Calculated properties

compound & symmetry & system & method & remark & result & experiment \\
\hline
LiMn2Ge (lithium manganese germanide) & Fm-3m & - & DFT-r2SCAN & - & crystal density 5.63 g/cm³; energy above the lowest-energy combination of other phases 90 meV atom⁻¹; atomisation energy per atom 3.15 eV per atom; DOS at the Fermi level 0.32 per eV per atom & - \\
amorphous Hf60Ti26Zr14 oxide & - & - & r2SCAN+rVV10 & a learned potential made the glass & mass per unit volume 7.366 g/cm³; elastic modulus 137.214 GPa; avg. CN of cations 6.120; average bond length 2.062 Å; formation energy per atom (E_form) -3.601 eV per atom & - \\
a-(Ta2O5)0.7(La2O3)0.3 & - & - & r2SCAN+rVV10 & a learned potential made the glass & volumetric mass density 7.52 g/cm³ & - \\
Ba2SrZn9 intermetallic & R-3m & - & DFT-r2SCAN & - & crystal density 5.88 g/cm³ & - \\
Sr2CdNBi & P4/mmm & - & DFT-r2SCAN & - & crystal density 6.622 g/cm³; ⟨dNN⟩ 2.667 Å; unit cell dimension a 5.323 Å; unit-cell parameter c 4.519 Å; mean nearest-neighbour (NN) distance of cadmium for a coordination number of 2 2.260 Å & - \\
CdHg2In3Sb3O3 & Cm & - & DFT-r2SCAN & - & crystal density 5.796 g/cm³; ⟨dNN⟩ 2.211 Å; unit cell dimension a 7.952 Å; unit cell dimension b 13.94 Å; unit-cell parameter c 7.315 Å; conventional unit-cell parameter β 116.1 deg & - \\
Hf5O2N5 & C2/m & - & DFT-r2SCAN & - & crystal density 11.86 g/cm³; energy above the lowest-energy combination of other phases 60 meV atom⁻¹; atomisation energy per atom 7.44 eV per atom; DOS at the Fermi level 0.08 per eV per atom & - \\
AgBiW2O8 (silver bismuth tungsten oxide) & C2/m & - & DFT-r2SCAN & - & crystal density 8.39 g/cm³ & - \\
KBa4Sr3Bi3Te3 & R3 & - & r2SCAN+rVV10 & - & crystal density 5.64 g/cm³; energy above the lowest-energy combination of other phases 30 meV atom⁻¹; atomisation energy per atom 3.69 eV per atom & - \\
La2Co5Ga2 intermetallic & R-3m & - & DFT-r2SCAN & - & crystal density 8.18 g/cm³; energy above the lowest-energy combination of other phases 169 meV atom⁻¹; atomisation energy per atom 4.27 eV per atom; DOS at the Fermi level 0.55 per eV per atom & - \\
VP2O7 & P21 & - & r2SCAN+U & - & crystal density 2.97 g/cm³; energy above the lowest-energy combination of other phases -10 meV atom⁻¹ & - \\
Rb2BiOF5 & I4mm & - & DFT-HSE06 & - & crystal density 4.244 g/cm³; ⟨dNN⟩ 2.236 Å; unit cell dimension a 6.278 Å; avg. NN distance at the Rb site (12 neighbors) 3.267 Å & - \\
GeAs & C2/m & - & DFT-r2SCAN & - & crystal density 4.59 g/cm³; atomisation energy per atom 3.43 eV per atom & GeAs (tetragonal high-pressure phase (distorted NaCl), quenched, I4mm): density = 6.1 g/cm³ (X-ray density) \\
Sc4Zr4C7 & I4/mmm & - & DFT-r2SCAN & - & crystal density 5.03 g/cm³; energy above the lowest-energy combination of other phases 65 meV atom⁻¹; atomisation energy per atom 6.91 eV per atom; DOS at the Fermi level 0.16 per eV per atom & - \\
Sc4AsTe3 & P63/mmc & - & DFT-r2SCAN & - & crystal density 5.46 g/cm³; energy above the lowest-energy combination of other phases 3 meV atom⁻¹; atomisation energy per atom 4.67 eV per atom; DOS at the Fermi level 0.55 per eV per atom & - \\
a-(HfO2)0.551(SrO)0.368(La2O3)0.081 & - & - & r2SCAN+rVV10 & a learned potential made the glass & volumetric mass density 7.02 g/cm³ & - \\
a-In2O3–ZnO (73.9 mol% In2O3, 26.1 mol% ZnO) & - & - & r2SCAN+rVV10 & a learned potential made the glass & volumetric mass density 6.68 g/cm³ & - \\
Sn2NbTe4 (tin niobium telluride) & C2/m & - & DFT-r2SCAN & - & crystal density 6.290 g/cm³; ⟨dNN⟩ 2.890 Å; unit cell dimension a 16.10 Å; unit cell dimension b 4.031 Å; unit-cell parameter c 7.672 Å; conventional unit-cell parameter β 116.9 deg & - \\
amorphous Zr74Si26 oxide & - & - & r2SCAN+rVV10 & a learned potential made the glass & mass per unit volume 4.602 g/cm³; elastic modulus 104.824 GPa; avg. CN of cations 5.744; average bond length 2.041 Å; formation energy per atom (E_form) -3.448 eV per atom & - \\
Sr4La3Ge13 (strontium lanthanum germanide) & Cmcm & - & DFT-r2SCAN & - & crystal density 5.64 g/cm³; energy above the lowest-energy combination of other phases 41 meV atom⁻¹; atomisation energy per atom 4.11 eV per atom; DOS at the Fermi level 0.37 per eV per atom & - \\
Ni1.5Mg0.5V2O7 & P21/c & random alloy & r2SCAN+U & - & crystal density 4.15 g/cm³; relative volume deviation from Vegard's law -0.1 % & - \\
GdOCl & P4/nmm & - & r2SCAN+rVV10 & - & crystal density 6.73 g/cm³; energy above the lowest-energy combination of other phases -174 meV atom⁻¹; atomisation energy per atom 6.28 eV per atom & - \\
Ga2Te5 (gallium telluride) & I4/m & - & r2SCAN+rVV10 & - & crystal density 5.85 g/cm³; energy above the lowest-energy combination of other phases -16 meV atom⁻¹; atomisation energy per atom 2.92 eV per atom & density = 5.85 g/cm³ (tetragonal, single crystal, directly measured density) \\
La3NiO4 & P-3m1 & - & DFT-r2SCAN & - & crystal density 6.74 g/cm³; energy above the lowest-energy combination of other phases 17 meV atom⁻¹; atomisation energy per atom 6.57 eV per atom; DOS at the Fermi level 0.10 per eV per atom & - \\